Simulation summary

Task: estimate the rSCAN result for PtPdSi (space group I-4m2).
Answer: cell volume 92.37 Å³ and number of atoms in the cell 6

Task: estimate the r²SCAN result for NdCuSe₂ (space group P2₁/c).
Answer: unit cell volume 359.8 Å³ and number of formula units Z 4

Task: estimate the MACE-MPA-0 (machine-learned potential) result for HfNb₃Se₈ (space group Cmmm).
Answer: conventional cell volume (24 atoms) 588.1 Å³

Task: estimate the r²SCAN+rVV10 result for Na3MgP (space group P4/nmm).
Answer: unit-cell volume (Z = 2) 272.8 Å³ and volume per atom 27.28 Å³

Task: estimate the r²SCAN result for ZrTaCu2Ge4 (space group P4mm).
Answer: volume of the conventional unit cell 125.8 Å³ and number of formula units Z 1

Task: estimate the GGA-PBEsol result for corundum-type gallia.
Answer: unit cell volume (hexagonal axes, Z = 6) 291.2 Å³ and volume per atom 9.708 Å³

Q: What does r²SCAN give for KH2I2 (space group P-4m2)?
A: The volume of the conventional unit cell (Z = 2) is 288.7 Å³ and the volume per atom is 28.87 Å³.

Task: estimate the r²SCAN+rVV10 result for Cs₂U₂S₅ (space group Cmce).
Answer: unit cell volume 988.2 Å³ and number of formula units Z 4

Q: What does GGA-PBEsol give for Hf₂TiO₆ (space group C2/m)?
A: The conventional cell volume is 242.0 Å³ and the number of formula units Z is 2.

Q: What does r²SCAN give for Hg₅Al₂Te₈ (space group I4̄m2)?
A: The unit-cell volume (30 atoms) is 1019 Å³ and the volume per atom is 33.95 Å³.

Task: estimate the HSE06+D3 result for cadmium indium selenide (CdIn₂Se₄) (space group P3̄m1).
Answer: unit cell volume (Z = 2) 372.5 Å³ and volume per atom 26.61 Å³

Q: What does PET-OMat-S (machine-learned potential) give for Al₃NiPt₄ (space group I4/mmm)?
A: The unit cell volume is 226.7 Å³ and the number of atoms in the cell is 16.